ordered Sr0.5Ca1.5PtCuAl4 (Cm) was studied in BEEF-vdW (remark: doubtful: it includes the strain energy of another functional's geometry), where its E_mix (ref. Sr2PtCuAl4 and Ca2PtCuAl4, both Amm2) equals 6.316 meV per atom.